Q: What does DFT (LDA) give for AuPo$_{2}$Te$_{3}$ [Cmcm]?
A: The formation enthalpy is 0.0 eV per atom.

Q: What does r²SCAN+U give for serrabrancaite (MnPO$_{4}$·H$_{2}$O)?
A: The formation enthalpy is -2.0 eV per atom.